First-principles data

Formula; Symmetry; Method; Mass density [g/cc]; Cohesive energy [eV per atom]
NaCa6LaCd7As6Se6; Pm; r2SCAN+rVV10; 5.11; 3.58